crystal & space group & case & method & remark & result & measured \\
\hline
Zr$_3$O$_3$N$_2$ & Cmcm, No. 63 & F replacing O (F$_\text{O}$), Wyckoff position 8f (0, 0.04, 0.12), at the chemical potential limit most favorable to the defect & r²SCAN with HSE06 band edges & further charges may be stable & energy of formation for net charge +1 with the electron chemical potential at the VBM -2.34 eV; energy of formation for net charge -1 with the electron chemical potential at the VBM 5.58 eV & - \\
CaLaSn & P4/nmm, No. 129 & - & r2SCAN meta-GGA & - & average QTAIM atomic volume of Ca 16.7 Å³; average QTAIM atomic volume of La 31.0 Å³; average QTAIM atomic volume of Sn 52.1 Å³ & - \\
AgCoRhF$_6$ & P312, No. 149 & - & r²SCAN+U & - & specific isochoric heat capacity c$_v$ at T = 298 K 0.496 J/g·K & - \\
β-Ga2O3 & C2/m & Al on Ga's site next to N on O's site & PBE0 & Al_Ga–N_O(+4) has rearranged away from the named sites; Al_Ga–N_O(+3) has rearranged away from the named sites; the host may rearrange around Al_Ga–N_O(+4) & (+4/+3) charge transition level above the VBM 1.39 eV & - \\
gallium monoarsenide & F-43m, No. 216 & Ru$_\text{i}$ diffusion, zinc-blende, charge state +2 & r2SCAN meta-GGA & At the highest saddle the closed shell isn't the lowest electronic state; If the spin changes on the way, to 2 unpaired electrons, the barrier in r2SCAN in the smaller cell could be as low as 1.29 eV; If the spin changes on the way, to 4 unpaired electrons, the barrier in r2SCAN in the smaller cell could be as low as 1.36 eV & 3D migration energy barrier E$_m$ 1.52 eV & - \\
Li$_2$Ga & Cmcm, No. 63 & - & r2SCAN meta-GGA & - & imaginary part of the dielectric constant due to interband transitions at 3 eV 12; imaginary part of the dielectric constant due to interband transitions at 5 eV 5.0 & - \\
BaCaAu$_2$Ag$_2$ & P-3m1, No. 164 & - & DFT (PBEsol) & doubtful & bare c-axis plasma frequency ω$_p$,c 3.062 eV; ρλ figure of merit for c-axis transport 37.73 10⁻¹⁶ Ω m² & - \\
Y$_2$FePt$_9$ & P4/mmm, No. 123 & - & r2SCAN meta-GGA & - & Drude plasma energy ħΩ_p 3.90 eV; rms band velocity at the Fermi level 3.97 ×10⁵ m/s; ρλ 14.4 ×10⁻¹⁶ Ω m²; minimum plasma frequency 3.24 eV; largest principal value of ω$_p$ 4.18 eV; ρ × λ (best axis) 12.6 ×10⁻¹⁶ Ω m² & - \\
W$_3$O$_8$ & Pbam, No. 55 & - & r2SCAN meta-GGA & - & formation energy from the elements -2.27 eV per atom & W3O8 (phase not stated): formation enthalpy = -2232.2 kJ/mol (298 K) \\
Sr2SnSeS3 & Ama2 & - & r²SCAN+rVV10 and r²SCAN & signs depend on the cell's orientation & e$_{15}$ -0.50 C/m²; e$_{24}$ 0.31 C/m²; e$_{31}$ -0.31 C/m²; e$_{32}$ 0.10 C/m²; e$_{33}$ 0.20 C/m² & - \\
MgHgCd2Se4 & I-42m & Cd vacancy, in the growth that favours it most & r²SCAN+rVV10 with HSE06 band edges & further charges may be stable & energy of formation for net charge +4 with the electron chemical potential at the VBM 1.77 eV; energy of formation for net charge +3 with the electron chemical potential at the VBM 1.43 eV; energy of formation for net charge +2 with the electron chemical potential at the VBM 1.33 eV; energy of formation for net charge 0 with the electron chemical potential at the VBM 2.22 eV; energy of formation for net charge -1 with the electron chemical potential at the VBM 2.63 eV; energy of formation for net charge -2 with the electron chemical potential at the VBM 3.55 eV & - \\
MnAuZn$_2$ & Fm-3m, No. 225 & - & r2SCAN meta-GGA & - & calculated SOC-corrected band gap 0.00 eV & - \\